Simulation summary

## RaN [C2/m]
r²SCAN+rVV10 results
total spin moment: 0.00 μB/formula unit

## SrAs3 [C2/m]
r²SCAN+rVV10 results
total spin moment: 0.00 μB/formula unit

## TiHf2NbO8 [C2/m]
GGA-PBE results
remark: another spin order may be lower
total spin moment: 0.98 μB/formula unit

## Ba2MoO5 [P2_1/c]
r2SCAN meta-GGA results
total spin moment: 0.00 μB/formula unit

## Ba2PdTeO6 [C2/m]
r2SCAN meta-GGA results
total spin moment: 0.00 μB/formula unit

## Gd2SiS [I4_1/amd]
r2SCAN meta-GGA results
total spin moment: 0.00 μB/formula unit

## LaBiO3 [C2/c]
r²SCAN+rVV10 results
total spin moment: 0.00 μB/formula unit

## Ge8Te7Se [R3m]
r²SCAN+rVV10 results
total spin moment: 0.00 μB/formula unit